First-principles data

crystal	symmetry	theory	result
NiRuSi4	R-3m	DFT-PBEsol	unit cell volume (hexagonal axes) 251.4 Å³; number of atoms in the cell 18
Cs2NiO2(O2)	C2/m	r²SCAN+U	unit cell volume (Z = 4) 824.0 Å³; volume per atom 29.43 Å³
Al4Rh3Pt	Im-3m	DFT (r2SCAN)	unit cell volume (16 atoms) 216.2 Å³; volume per atom 13.51 Å³
LaPt3	Pm-3m	DFT (LDA)	unit cell volume 71.23 Å³; number of formula units Z 1